With r2SCAN+rVV10, we obtain for CsAuSe [Cmcm] an average Bader volume per Cs atom of 37.0 Å^3, an average Bader volume per Au atom of 33.1 Å^3 and an average Bader volume per Se atom of 34.5 Å^3.
Calculations on Mn$_{6}$Ni$_{16}$Si$_{7}$ [Fm-3m] with r2SCAN yield an average Bader volume per Mn atom of 11.9 Å^3, an average Bader volume per Ni atom of 11.8 Å^3 and an average Bader volume per Si atom of 10.9 Å^3.
Calculations on NaLiCO3 [P-62m] with r2SCAN yield an average Bader volume per Na atom of 8.8 Å^3, an average Bader volume per Li atom of 3.2 Å^3, an average Bader volume per C atom of 3.2 Å^3 and an average Bader volume per O atom of 16.9 Å^3.
With r2SCAN, we obtain for FeNiRuAl [F-43m] an average Bader volume per Fe atom of 10.5 Å^3, an average Bader volume per Ni atom of 13.7 Å^3, an average Bader volume per Ru atom of 20.3 Å^3 and an average Bader volume per Al atom of 5.6 Å^3.
With r2SCAN, we obtain for K$_{4}$BaSi$_{3}$O$_{9}$ [Ama2] an average Bader volume per K atom of 19.3 Å^3, an average Bader volume per Ba atom of 24.1 Å^3, an average Bader volume per Si atom of 2.9 Å^3 and an average Bader volume per O atom of 17.9 Å^3.
With r2SCAN+U, we obtain for BaCrF5 [C2/c] an average Bader volume per Ba atom of 25.1 Å^3, an average Bader volume per Cr atom of 7.6 Å^3 and an average Bader volume per F atom of 16.6 Å^3.
With r2SCAN, we obtain for V$_{12}$Rh$_{3}$Si [Pmmm] an average Bader volume per V atom of 11.1 Å^3, an average Bader volume per Rh atom of 20.3 Å^3 and an average Bader volume per Si atom of 18.0 Å^3.
With r2SCAN, we obtain for Y$_{2}$MnIr$_{4}$Ga$_{3}$ [P-4m2] an average Bader volume per Y atom of 15.2 Å^3, an average Bader volume per Mn atom of 12.5 Å^3, an average Bader volume per Ir atom of 24.2 Å^3 and an average Bader volume per Ga atom of 13.2 Å^3.